Formula  Symmetry  Functional  Remark  Onset of direct absorption at 1 per μm [eV]  Calculated onset above band gap [eV]  Onset of direct absorption at 10 per μm [eV]  Direct absorption at 589 nm [per μm]  Efficiency of an ideal solar cell 0.5 μm thick by direct absorption [%]
FrOCN  Ima2  r2SCAN shifted to the HSE06 gap  -  6.14  0.68  7.35  0.00  0.0
SnCd3Cl8  R-3m  r2SCAN+rVV10 shifted to the HSE06 gap  -  4.26  0.92  4.70  0.00  0.0
Cs2H2P2O7  C2/c  r2SCAN shifted to the HSE06 gap  -  8.10  1.04  8.76  0.00  0.0
PuPb2NaBr8  P-1  r2SCAN+rVV10 shifted to the HSE06 gap  -  4.51  1.33  5.53  0.00  0.3
BaCO3  C2/c  r2SCAN shifted to the HSE06 gap  -  7.12  0.78  7.86  0.00  0.0
YTlK2F6  R3  r2SCAN shifted to the HSE06 gap  -  6.30  0.02  6.51  0.00  0.0
V2BiLuO8  I-4m2  r2SCAN shifted to the HSE06 gap with spin–orbit coupling  -  3.98  0.10  4.12  0.00  0.0
HfLi2Cs2Se4  C222  r2SCAN+rVV10 shifted to the HSE06 gap  -  3.98  0.57  4.15  0.00  0.2
C13H7ClF3NO2S  P-1  r2SCAN+rVV10 shifted to the HSE06 gap  -  3.02  0.07  3.03  0.00  3.6
KCs4H3F2  Immm  r2SCAN+rVV10 shifted to the HSE06 gap  -  3.91  0.08  4.42  0.00  0.1
WSnCaO6  P-31c  r2SCAN shifted to the HSE06 gap  -  4.36  0.23  4.68  0.00  0.0
PdK2O3  P63/mcm  r2SCAN shifted to the HSE06 gap  -  3.73  0.38  4.20  0.00  0.6
InBeKF6  P21/m  r2SCAN shifted to the HSE06 gap  -  7.67  0.26  7.99  0.00  0.0
PrB3O6  C2/c  r2SCAN shifted to the HSE06 gap  4f levels left out  7.60  0.26  8.27  0.00  0.0
Zn3SeS2  Cc  r2SCAN shifted to the HSE06 gap  -  3.04  0.05  4.21  0.00  4.1
Sn2ZrBa3O9  P-3m1  r2SCAN shifted to the HSE06 gap  -  4.91  0.43  5.62  0.00  0.0
C11H14N2O5  P21  r2SCAN+rVV10 shifted to the HSE06 gap  -  4.83  0.08  4.83  0.00  0.0
MoNa3F6  P21/c  r2SCAN+U shifted to the HSE06 gap  -  7.84  3.39  8.36  0.00  0.0
MnFe3V2P6O24  P1  r2SCAN+U shifted to the HSE06 gap  -  3.19  0.12  3.98  0.00  1.1
Cu2RbI3  Pnma  r2SCAN+rVV10 shifted to the HSE06 gap  -  3.84  0.23  4.36  0.00  0.4
TiO2  P3121  r2SCAN shifted to the HSE06 gap  -  5.25  0.01  5.45  0.00  0.0
Mn2Sr3O6  R-3c  r2SCAN+U shifted to the HSE06 gap  -  3.31  0.34  3.72  0.00  1.9
Ca2Cs3At2Cl5  I4/mmm  r2SCAN shifted to the HSE06 gap with spin–orbit coupling  -  4.08  0.08  4.74  0.00  0.0
FeF3  C2/m  r2SCAN+U+rVV10 shifted to the HSE06 gap  -  5.18  0.05  5.23  0.00  0.0
magnetoplumbite-type Al12PbO19  -  r2SCAN shifted to the HSE06 gap  -  5.89  0.11  5.91  0.00  0.0
MgPbNa2O4  P2/m  r2SCAN shifted to the HSE06 gap  -  3.00  0.27  3.71  0.00  4.3
FeTlCl4  P21/m  r2SCAN+U+rVV10 shifted to the HSE06 gap  -  3.11  0.05  3.24  0.00  3.2
RaZrP2O8  C2/m  r2SCAN shifted to the HSE06 gap  -  6.28  0.12  6.64  0.00  0.0
InNbP2O12S  Cc  r2SCAN shifted to the HSE06 gap  -  4.36  0.06  4.73  0.00  0.0
CsBiHgBr6  P312  r2SCAN+rVV10 shifted to the HSE06 gap  -  3.85  0.37  4.41  0.00  0.2
RaSr2Mn2Si4O14  C2  r2SCAN+U shifted to the HSE06 gap  -  3.57  0.06  4.59  0.00  0.5
K4Br2ClF  Imma  r2SCAN+rVV10 shifted to the HSE06 gap  -  5.64  0.18  7.16  0.00  0.0